With r2SCAN meta-GGA, we obtain for Ce1 Si1 [Pnma, No. 62] a bare conduction-electron plasma energy E_p of 2.45 eV, a minimum unscreened plasma energy over polarizations of 2.14 eV, a lowest plasmon excitation energy of 13.59 eV, a solar energy absorption of an opaque layer of 51 %, a daylight transmittance of a 10 nm film of 29 % and a width of the hyperbolic region of 0.00 eV. Calculations on Mg6 O8 Sn1 [Fm-3m, No. 225] with r2SCAN with HSE06 band edges (remark: The perfect crystal gains by a distortion that a defect or a carrier set off in another calculation, so it is probably unstable at 0 K, and these numbers are for the undistorted form) yield a p-type pinning level above the valence band edge of 2.40 eV and an n-type pinning energy below the conduction band minimum of 1.40 eV. Calculations on YLa3O [Pm-3m] with SevenNet-l3i5 (machine-learned potential) yield a bulk modulus of 54 GPa. With r2SCAN meta-GGA, we obtain for Ba1 C1 F1 O3 Rb1 [P-6m2, No. 187] an E(VB) − E(VB−1) of 1.00 eV. With DFT (PBEsol), we obtain for the (11-20) face of F6 Ta1 Tl1 [R-3m, No. 166] (film thickness 3.9 Å) a mean distance to the closest neighbouring atom of 2.016 angstrom, a film thickness (nucleus to nucleus) of 2.643 angstrom and a shortest interatomic contact of 1.904 angstrom. Calculations on In2 O4 Sr1 [Pnma, No. 62] with r2SCAN meta-GGA yield an effective mass of electrons of 0.28 mₑ. Calculations on a substitutional silver impurity at the tellurium site (next to 3 As) in As2 Ge2 Te5 [P-3m1, No. 164] (sublattice concentration 1/20) with rev-vdW-DF2 yield a substitution energy of 1.05 eV. With r2SCAN+SOC, we obtain for S3 Th1 [Cmcm, No. 63] a valence-band spin splitting Δ_v of 0.00 meV, a linear-in-k valence-band spin-splitting parameter of 0.00 eV Å, a SOC-induced conduction-band spin splitting of 0.00 meV and a k-linear conduction-band spin-splitting coefficient of 0.00 eV Å. Calculations on the (110) surface of monoclinic SiP2O7 [P21/c] (ending in O over half a plane of O, O, PO, PO, half a plane of O and O) with r2SCAN meta-GGA yield a surface relaxation Δz of the outer O atoms (relative to the slab center, outward positive) of 0.00 angstrom. With r2SCAN+rVV10, we obtain for Ba2 Mn1 Sc1 Te5 [Cmc2₁, No. 36] an elastic tensor component C44 of 8.1 GPa, an elastic tensor component C55 of 27.7 GPa and an elastic tensor component C66 of 18.4 GPa. With r2SCAN meta-GGA, we obtain for Fe1 Ga2 Pt5 [Cmmm, No. 65] an elastic tensor component C11 of 294 GPa, an elastic tensor component C12 of 179 GPa, an elastic tensor component C13 of 186 GPa, an elastic tensor component C22 of 306 GPa, an elastic tensor component C23 of 182 GPa and an elastic tensor component C33 of 293 GPa. Calculations on As2 Zn3 [P-3m1, No. 164] with r2SCAN+rVV10 yield a magnetic moment of 0.00 μB per atom. Calculations on Ga4 Ir3 Ni1 [I4/mmm, No. 139] with r2SCAN meta-GGA yield a bare conduction-electron plasma energy E_p of 5.72 eV, a minimum unscreened plasma energy over polarizations of 4.82 eV, a lowest plasmon excitation energy of 20.41 eV, a LSPR quality factor −ε′/ε″ (λ = 633 nm) of 0.06, a solar energy absorption of an opaque layer of 41 % and a daylight transmittance of a 10 nm film of 28 %. With PET-OMat-S (machine-learned potential), we obtain for Nb1 Si2 Ti2 [P4/mbm, No. 127] (uniaxially strained by +3% along [110]) a frequency of the lowest Γ-point optical mode (negative values denote imaginary frequencies) of 130.7 cm^-1. With r2SCAN meta-GGA, we obtain for C2 O6 Tl1 Y1 [C2/c, No. 15] an average QTAIM atomic volume of Tl of 27.8 Å^3, an average QTAIM atomic volume of Y of 12.2 Å^3, an average QTAIM atomic volume of C of 3.0 Å^3 and an average QTAIM atomic volume of O of 14.8 Å^3. With HSE06 hybrid DFT, we obtain for a substitutional tungsten impurity at the hafnium site in glassy Hf₃₃.₃₃O₆₆.₆₇ (remark: this method failed its lab check; a learned potential made the glass) a standard deviation of the (+2/+1) trap level above E_V among sites of 0.20 eV, a standard deviation of the (+1/0) trap level above E_V among sites of 0.21 eV and a standard deviation of the (0/-1) trap level above E_V among sites of 0.26 eV. Calculations on Ag2HgRuF8 [P2/m] with r2SCAN meta-GGA yield a mean atomic volume of 15.5 Å³/atom. With r2SCAN+rVV10, we obtain for RuBr3 [Pmmn] an E above hull of 0.0 meV per atom, a cohesive energy E_c of 3.19 eV atom⁻¹ and a calculated density of 5.35 g/cm^3. When it is measured, the density is 5.34 g/cm³ (single crystal, X-ray density). With r2SCAN+rVV10, we obtain for C₂₂H₂₈I₂N₄Ni [P-1, No. 2] a formation energy from the elements of -0.09 eV atom⁻¹. With r2SCAN with HSE06 band edges, we obtain for interstitial O in La6WO12 [R-3] (in the growth that favours it most) a defect formation enthalpy with the Fermi energy at midgap of 1.12 eV. With PET-OMat-S (machine-learned potential), we obtain for Al1 Ir1 Y1 [P-62m, No. 189] a G_H of 35.04 GPa, a Hill-averaged Young's modulus of 95.56 GPa, an elastic constant C11 of 150.6 GPa, an elastic constant C12 of 84.93 GPa, an elastic constant C13 of 108.1 GPa and an elastic constant C33 of 154.2 GPa. With MS1, we obtain for the (010) face of N2 Ti3 Zr1 [Amm2, No. 38] (film thickness 3.5 Å) a DOS within ~0.2 eV of E_F of 0.775 states/eV per atom. With HSE06 hybrid DFT, we obtain for the (010) face of C₁₀H₁₂Br₁₀S₈ [P-1, No. 2] (terminated by 2 H, with S beneath, from the bulk band edges) an E_vac − E_VBM of 6.08 eV. Calculations on H1 Hg1 P1 Si1 [P3m1, No. 156] with rev-vdW-DF2 yield a formation energy from the elements of -0.03 eV atom⁻¹.